Simulation summary

Mg8Ge7SiAs12P4 [P1, no. 1] by r2SCANh → unit-cell volume (32 atoms) 756.8 Å³, volume per atom 23.65 Å³
Mn2ZrTiO6 [R3, no. 146] by DFT (PBEsol) → cell volume V (hexagonal axes, 30 atoms) 336.1 Å³
BiRe3O12 [R3c, no. 161] by r2SCAN meta-GGA → volume of the unit cell (hexagonal axes, 96 atoms) 2183 Å³
RbAgSe [P4/nmm, no. 129] by PET-MAD-S 1.6 (machine-learned potential) → conventional cell volume (6 atoms) 169.6 Å³
CaMoO4 [P4/nbm, no. 125] by r2SCAN meta-GGA → volume of the conventional unit cell 154.3 Å³, number of formula units Z 2
InAl2GaAs2Sb2 [Pm, no. 6] by DFT-LDA → cell volume V 212.0 Å³, number of atoms in the cell 8
2H-SiGe by GFN1-xTB (tight binding) → volume of the unit cell 92.63 Å³, number of formula units Z 2
NbNi2 [Immm, no. 71] by r2SCAN meta-GGA → unit cell volume (6 atoms) 76.89 Å³
LaCN2F [Cmcm, no. 63] by r2SCAN meta-GGA → unit cell volume (20 atoms) 265.5 Å³, volume per atom 13.27 Å³
Fe4Rh5Ir4 [I4/m, no. 87] by r2SCAN meta-GGA → unit-cell volume 352.0 Å³, number of formula units Z 2, volume per atom 13.54 Å³
Mg5S3Se2 [Cm, no. 8] by MACE-MPA-0 (machine-learned potential) → unit-cell volume 496.4 Å³, number of formula units Z 2
BiPtS [C2/c, no. 15] by r2SCAN+rVV10 → unit-cell volume (Z = 8) 579.4 Å³, volume per atom 24.14 Å³
CaZn2P2 [P-3m1, no. 164] by PET-MAD-S 1.6+D3(BJ) (machine-learned potential) → unit-cell volume 93.10 Å³, number of atoms in the cell 5
Ba2AuAs [R-3m, no. 166] by SCAN+rVV10 → cell volume V (hexagonal axes, Z = 3) 442.1 Å³, volume per atom 36.84 Å³
BaSrPtGa [R3m, no. 160] by SCAN → unit-cell volume (hexagonal axes) 429.8 Å³, number of atoms in the cell 12
NiBe2 [Pnma, no. 62] by r2SCAN meta-GGA → conventional cell volume (12 atoms) 101.4 Å³, volume per atom 8.450 Å³
LiCoO2 [P63/mmc, no. 194] by PET-OMat-S (machine-learned potential) → unit cell volume (8 atoms) 66.78 Å³
H2InCl5 [P1, no. 1] by DFT-LDA → conventional cell volume (Z = 1) 163.1 Å³, volume per atom 20.39 Å³
SrPt3Ga2 [P6/mmm, no. 191] by HSE12+SOC → cell volume (Z = 1) 109.6 Å³
Cd2STe [Pmc21, no. 26] by r2SCAN meta-GGA → unit cell volume (8 atoms) 240.3 Å³
BaHfAs2O8 [C2/m] by mBEEF → unit cell volume 389.6 Å³, number of atoms in the cell 24
Mg2ZnS3 [Cc, no. 9] by HSE06 hybrid DFT → unit-cell volume 522.5 Å³, number of atoms in the cell 24, volume per atom 21.77 Å³
Sr2Mn2SiGe [Pmm2] by DFT (PBEsol) → unit cell volume 143.5 Å³, number of formula units Z 1
TmNi2P2 [I4/mmm, no. 139] by r2SCAN meta-GGA → unit-cell volume (Z = 2) 135.5 Å³, volume per atom 13.55 Å³
coesite (SiO2) by DFT (PBE) → volume of the conventional unit cell (48 atoms) 571.4 Å³, volume per atom 11.90 Å³
ScAl3O6 [P-3m1] by rigid-ion Morse (force field) → unit-cell volume 95.36 Å³, number of formula units Z 1, volume per atom 9.536 Å³
Ga2Se5 [P21] by r2SCAN+D4 → cell volume 388.1 Å³, number of atoms in the cell 14, volume per atom 27.72 Å³
BaNi3P7 [Imm2, no. 44] by r2SCAN meta-GGA → unit cell volume (22 atoms) 420.2 Å³
TiCCl4F4 [P-1, no. 2] by r2SCAN+rVV10 → unit cell volume 398.0 Å³, number of formula units Z 2, volume per atom 19.90 Å³
Zr4TiN5 [R-3m] by optB88-vdW → unit cell volume (hexagonal axes) 349.2 Å³, number of formula units Z 3
KAuBr2 [P-3m1] by DFT (PBE) → volume of the unit cell (4 atoms) 121.9 Å³, volume per atom 30.47 Å³
FeGa7Al24N32 [Cm, no. 8] by r2SCANh → cell volume (128 atoms) 1356 Å³, volume per atom 10.59 Å³